Calculated properties

[r2SCAN] rutile TiO2 (P42/mnm): energy relative to anatase = 10.66 meV per atom